[r2SCAN+U] Ni2 O6 Sr3 (space group R-3c): total magnetic moment = 2.00 μB/formula unit
[r2SCAN] Al8 Li8 O18 Ti1 (space group C2/m): total magnetic moment = 0.00 μB/formula unit
[r2SCAN+rVV10] Al1 Cd1 Sb1 Te1 (space group Pmm2): total magnetic moment = 0.00 μB/formula unit
[LDA] Al2 La1 O6 Ti1 (space group P-3m1) (remark: another spin order may be lower): total magnetic moment = 0.98 μB/formula unit
[HSE06] Ce1 Ga1 O3 (space group R-3c) (remark: other calculations of this phase find no net moment): total magnetic moment = 1.0 μB/formula unit
[r2SCAN] ZrVF6 (space group I4/mmm): total magnetic moment = 0.00 μB/formula unit
[r2SCAN] Co2 Fe1 La1 (space group C2/m) (remark: another spin order may be lower): total magnetic moment = 4.66 μB/formula unit
[BLYP] L21 Pd2MnSn: total magnetic moment = 4.18 μB/formula unit
[r2SCAN+U+rVV10] CaY5CoI10 (space group P1): total magnetic moment = 0.00 μB/formula unit
[PBE0] layered LiVO2 (space group R-3m) (remark: in its own antiferromagnetic order): total magnetic moment = 0.00 μB/formula unit
[r2SCAN+U] Tl2MgNiF6 (space group P4/mmm): total magnetic moment = 0.00 μB/formula unit
[r2SCANh] Cu1 K2 Sb1 (space group Cmcm): total magnetic moment = 0.00 μB/formula unit